compound	space group	theory	result
Fe2Pt3Co	P4/mmm	PBEsol+DMFT	long-time d-shell moment in the paramagnet (maximum over sites) 2.666 Bohr magnetons; max. d-shell μ_inst 2.873 Bohr magnetons
TaAg3	No. 129	PBEsol	volume per atom 17 Å3/atom